First-principles data

At the r2SCAN level, monoclinic Y₂RuO₆ (space group C2/c) shows a density of 5.46 g/cm^3, an energy above the convex hull of competing phases of 21 meV per atom and an atomization energy per atom of 6.12 eV per atom.
At the r²SCAN with HSE06 band edges level, As on Ge's site in Ge7Si25 (space group P1) (site 1a at 1.0 0.99 0.25) shows a trap level Et − Ev (+1/0) of 1.04 eV and a trap depth Ec − Et (+1/0) of 0.03 eV.
At the r2SCAN level, cubic Ca₃In₂Si₃O₁₂ (space group Ia3̄d) shows an average QTAIM charge of Ca of 1.63 e, an average QTAIM charge of In of 2.04 e, an average QTAIM charge of Si of 3.30 e and an average QTAIM charge of O of -1.57 e.
According to r²SCAN+rVV10, monoclinic C₁₄H₁₅N₃O (space group P2₁) has a C11 of 31.0 GPa, a C12 of 9.9 GPa, a C13 of 8.4 GPa, a C22 of 16.9 GPa, a C23 of 8.7 GPa and a C33 of 21.8 GPa.
At the PBEsol+DMFT level, trigonal Hf₃NbCN₃ (space group P3m1) shows a maximum PM-phase persistent d-shell moment of 0.000 Bohr magnetons, a largest instantaneous d-shell magnetic moment of 1.578 Bohr magnetons and a quasiparticle mass enhancement factor m*/mb of 1.010.
At the r²SCAN+rVV10 level, Pmn21 Ag3PSe4(010) on Fm-3m SrF2(111) shows a work of separation of 0.34 J m⁻², a minimum interfacial distance of 2.57 angstrom and an interface dipole (ID) of 0.44 eV.
According to r2SCAN, tetragonal Zr₄Ag₃ (space group I4/mmm) has an imaginary part of the interband dielectric function at 3 eV of 14 and an imaginary part of the interband dielectric function at 5 eV of 6.4.
At the r2SCAN level, monoclinic NbPd₂Au₂ (space group C2/m) shows a V/N of 16.2 Å3/atom.
At the r2SCAN level, orthorhombic La₃Ni₉Si₂ (space group Immm) shows an unscreened Drude plasma energy of 2.89 eV, a minimum Drude plasma frequency over polarization directions of 1.80 eV, a lowest bulk plasmon energy of 12.60 eV, a LSPR quality factor −ε′/ε″ (λ = 633 nm) of 0.13, a solar absorptance αs (opaque) of 40 % and a luminous transmittance of a 10 nm thick film of 23 %.
At the r2SCAN level, interstitial W diffusion in hexagonal La₂O₃ (space group P3̄m1) (q=+2) shows a migration energy in the (0 0 1) plane of 2.10 eV and an activation barrier for 3D migration (upper bound) of 3.05 eV.
At the r2SCAN level, monoclinic Ag₂Cr₂SbS₆ (space group C2/m) (at T = 600 K) shows a phonon thermal conductivity along the a axis of 2.4 W m⁻¹ K⁻¹, a κL,b of 2.2 W m⁻¹ K⁻¹ and a lattice thermal conductivity along the c axis of 2.5 W m⁻¹ K⁻¹.
At the r²SCAN+rVV10 level, BaCaZnP2 (space group Cmc21) (at 600 K) shows a lattice thermal conductivity of 1.3 W m⁻¹ K⁻¹, a lattice thermal conductivity without isotope scattering of 1.3 W m⁻¹ K⁻¹, a lattice thermal conductivity at a grain size of 100 nm of 1.1 W m⁻¹ K⁻¹, a thermal diffusivity α (lattice only) of 0.87 mm²/s, a volumetric specific heat at constant volume of 1.54 MJ/(m³ K) and a heat-capacity-weighted anharmonic linewidth (% of frequency) of 4.0.
According to HSE06, TlCdMoF6 (space group P-31c) has a theoretical E_gap of 3.40 eV.
According to r2SCAN, hexagonal Y₃PdIn₂Al₃ (space group P6̄2m) has a ΔEf of -0.72 eV per atom.
At the r²SCAN+rVV10 level, amorphous Ge₂₃Se₇₇ (at.%) (remark: a learned potential made the glass) shows a specific heat capacity in the harmonic approximation at 500 K of 0.315 kJ/(kg K) and a specific heat capacity in the harmonic approximation at 600 K of 0.317 kJ/(kg K).
At the LAK level, Ge (space group P43212) (+3% biaxial strain in the (001) plane) shows a strain energy of 17.66 meV per atom and a mean in-plane stress σ∥ (positive = tensile) of 3.961 GPa.